Calculated properties

With r2SCAN, we obtain for hexagonal PtNiLa2P2 (P-6m2, No. 187) a ρ (I ∥ a) at 300 K of 32 μΩ cm and a ρc(300 K) of 110 μΩ cm.